At the r2SCAN meta-GGA level, Na3CrV2S6 [C2/m] shows a unit-cell volume (24 atoms) of 433.2 Å³ and a volume per atom of 18.05 Å³.